compound	symmetry	theory	current spin polarisation P [%]
monoclinic Br5 Pu1 Y1	No. 11	r2SCAN+rVV10	100